- Cu1 F6 Ge1 in P-1, calculated at 600 K: DFT (r2SCAN) 50% thermal conductivity accumulation frequency 70 cm^-1, 90% thermal conductivity accumulation frequency 371 cm^-1
- Br7 Cr1 Tl4 in C2/m: hybrid DFT (HSE06) size of the largest magnetic moment inside any chromium atomic sphere 2.91 μ_B